Simulation summary

Formula & Symmetry & System & Method & Remark & Result \\
\hline
junction between β-AlGaO3 and β-Ga1.75Al0.25O3 grown on β-Al1.25Ga0.75O3(001) & - & - & a dielectric-dependent hybrid with spin–orbit coupling & this method failed a lab check: barrier for holes & valence band lineup (first layer measured from the second layer) -0.109 eV \\
Ga3BN4 & Cm, monoclinic & - & r²SCAN & - & boron electric field gradient (V_zz) -0.96 ×10²¹ V/m²; boron electric field gradient (EFG) asymmetry parameter 0.48; magnitude of the B quadrupole coupling constant 0.943 MHz; highest NQR transition frequency for B 0.489 MHz \\
C6H4N4O3Zn & P2_1/c, monoclinic & N monovacancy, site 4e at 0.36 0.02 0.89, in equilibrium with the phases into which the crystal would decompose & r2SCAN+rVV10 with HSE06 band edges & further charges may be stable & midgap formation energy -0.80 eV \\
CuPdPtFe & I-4m2, tetragonal & - & MACE-MPA-0 (machine-learned potential) & - & E_form -0.19 eV per atom \\
ZnBeS2 & Cm & - & r²SCAN & - & Zn root mean square displacement (1D RMSD) at 298 K 0.093 Å; Be root mean square displacement (1D RMSD) at 298 K 0.092 Å; S root mean square displacement (1D RMSD) at 298 K 0.079 Å \\
KRbNaSb & F-43m, cubic & - & HSE & - & E_form -0.30 eV per atom \\
TaNb2MoC4 & Pmmm, orthorhombic & - & PET-MAD-S 1.6 (machine-learned potential) & - & B_0 253 GPa \\
Ca2N2S & C2/c, monoclinic & - & r2SCAN and HSE06 & - & wavenumber of the highest-lying longitudinal polar phonon 442 cm⁻¹ \\
Zr5AlPb3 & P63/mcm & - & r²SCAN & - & Zr 4d projected DOS at the Fermi level (states/eV per Zr atom) 0.93; Al 3p projected DOS at the Fermi level (states/eV per Al atom) 0.33; Pb 6s projected DOS at the Fermi level (states/eV per Pb atom) 0.009; Pb 6p projected DOS at the Fermi level (states/eV per Pb atom) 0.14 \\
V2Bi4O11 & P1, triclinic & - & r²SCAN & - & distance between the nearest vanadium and oxygen atoms 1.65 Å; distance between the nearest bismuth and oxygen atoms 2.09 Å \\
NiBaO3 & P6_3mc, hexagonal & - & HSE & - & calculated energy band gap 3.15 eV \\
MoWTe2Se2 & P-6m2, hexagonal & Re replacing W & r2SCAN+rVV10 with HSE06 band edges & - & ZPL energy for hole capture by the 0 charge state 0.68 eV; d_FC (hole capture, initial charge state 0) 0.19 eV; mean phonon energy of the q → q + 1 hole-capture transition with q = 0 16 meV; lower bound on the HR factor for hole capture at charge 0 11.6; crossing-point barrier for nonradiative multiphonon hole capture by the center in charge state 0 0.32 eV; PL peak position for radiative hole capture by the 0 charge state 0.49 eV \\
In2CuS4 & I-4, tetragonal & at 300 K & r²SCAN & - & median heat-carrier MFP 51 nm; median v_g (heat carriers) 1.9 km s⁻¹; median heat-carrier lifetime 24 ps \\
Ru3WNbV & P4mm, tetragonal & - & GGA-PBEsol & - & volume 14.4 A^3/atom \\
Nb4SiGeC2 & P-6m2, hexagonal & - & GGA-PBEsol & - & intrinsic resistivity at 300 K 20.0 μΩ cm \\
CoY4Se2S & P2/m, monoclinic & - & r²SCAN & - & Y 4d orbital occupancy per atom 2.1; occupied Y 4d band centre relative to E_F -2.98 eV; Co 3d orbital occupancy per atom 7.9; occupied Co 3d band centre relative to E_F -2.03 eV; Se 4p orbital occupancy per atom 4.7; occupied Se 4p band centre relative to E_F -4.51 eV \\
W3Ta & Fm-3m, cubic & - & r²SCAN & without LO-TO splitting & highest optical phonon frequency at Γ 207 cm⁻¹ \\
LaEu4Ba & P4/mmm, tetragonal & - & GGA-PBEsol & - & lowest zone-center optical phonon frequency (negative if imaginary) 31.26 cm⁻¹ \\
Mo-Cu-Al metallic glass (23 at.% Cu and 16 at.% Al, balance Mo) & - & - & r²SCAN & a learned potential made the glass; some cells are partly ordered & phonon heat capacity C_v(100 K) in the harmonic approximation 0.188 J/(g K); phonon heat capacity C_v(150 K) in the harmonic approximation 0.245 J/(g K); phonon heat capacity C_v(200 K) in the harmonic approximation 0.274 J/(g K); phonon heat capacity C_v(250 K) in the harmonic approximation 0.289 J/(g K); phonon heat capacity C_v(300 K) in the harmonic approximation 0.298 J/(g K); phonon heat capacity C_v(400 K) in the harmonic approximation 0.308 J/(g K) \\
GaFe5Ti4 & P4/mmm, tetragonal & - & r²SCAN & metallic, and in good metals electrons carry most of the heat & bulk/shear modulus ratio 1.56; speed of sound (longitudinal) 6.74 km s⁻¹; shear wave velocity 3.96 km s⁻¹; average sound speed v_avg 4.39 km s⁻¹; Debye temperature (Θ_D) 563 K; theoretical minimum κ_L 1.5 W/(m K) \\
SrC2-II & - & neutral Sr monovacancy, Sr-rich & r²SCAN & - & ΔM_tot 0.0 Bohr magnetons \\
La2MgZn4In3 & P-4m2 & - & r²SCAN & - & unscreened Drude plasma frequency ħω_p 4.40 eV; smallest principal value of unscreened ħω_p 3.55 eV; lowest plasmon frequency 12.02 eV; Q_LSP (−ε′/ε″) at 633 nm 0.03; solar absorptance of an opaque sample 41 %; T_vis of a 10 nm film 21 % \\
ordered Hf0.5Zr0.5S3 & Pm, monoclinic & - & r2SCAN+rVV10 & - & electron effective mass along [010] 0.33 m_0; electron effective mass along a direction 2° from [100] 1.2 m_0; m_e* at 2° from the ab-plane normal 14 m_0 \\
PdZnAl3 & Cmce & - & r²SCAN & - & ratio of absorption cross-section to particle volume for a small sphere suspended in water at wavelengths of 400 to 700 nm 7.5 μm²/μm³; ratio of absorption cross-section to particle volume for a small sphere suspended in water at wavelengths of 700 to 1350 nm 3.3 μm²/μm³ \\
CsMg2Cd2As3 & P4mm & - & rSCAN & doubtful: it includes the strain energy of another functional's geometry & E_form -0.59 eV per atom \\
CuBa2O2F & R-3m, rhombohedral & - & optB86b-vdW & - & volume 21.4 A^3/atom \\
ZnTlKSiTe4 & I222, orthorhombic & - & HSE & - & calculated energy band gap 2.10 eV \\
Mg2B24C & P-4n2, tetragonal & at 600 K & r²SCAN & - & intragrain lattice thermal conductivity along a for a grain size of 100 nm 4.3 W/(m K); b-axis κ_ph within one 100 nm crystallite 4.3 W/(m K); lattice thermal conductivity κ_L of an individual 100 nm crystallite along the c axis 6.5 W/(m K) \\
amorphous Ti/Zr-doped HfO2 (12 cation % Ti and 9 cation % Zr) & - & - & r2SCAN+rVV10 & a learned potential made the glass & k_min(300 K) in the Cahill-Pohl model 0.96 W/(m K); Cahill-Pohl minimum thermal conductivity at high temperature 1.1 W/(m K); longitudinal sound speed c_L 4.96 km s⁻¹; transverse sound velocity 2.59 km s⁻¹ \\
Hf7P4 & C2/m, monoclinic & - & r²SCAN & - & K 157 GPa \\
Bi2Sr5OS & P4/mmm, tetragonal & - & r2SCAN with spin–orbit coupling & The undoped crystal's own electrons and holes change the coefficient by 10 μV/K or more up to 10¹⁸ per cm³ at 900 K, and the second set's often at heavier doping and lower temperature too. Those values hang on the gap, and on giving electrons and holes the same relaxation time. r2SCAN usually makes a gap too narrow & σ/τ at zero doping and T = 600 K 0.0029 ×10¹⁸ per Ω m s; σ/τ at zero doping and T = 900 K 0.054 ×10¹⁸ per Ω m s \\
Ba2SnS4 & P21/c & - & r2SCAN and r2SCAN+rVV10 & - & wavenumber of the highest-lying longitudinal polar phonon 384 cm⁻¹ \\